DFT results

YCoGa$_5$ (space group No. 123), point defect Ni$_{\mathrm{Co}}$, 1 in 4 by LDA -> density of states within about 0.4 eV of the Fermi level 0.362 states/eV per atom
Bi$_2$ZnO$_6$ (space group No. 162) by r2SCAN -> distance to the next valence band 0.02 eV
NaLiIrF$_6$ (space group No. 163) by r2SCAN -> site moments (Ir) 0.52 μB, site moments (F) 0.04 μB
CaSc$_4$O$_6$ (1 0 $\bar{1}$) surface (space group No. 12) by r2SCAN -> surface energy 0.80 J/m²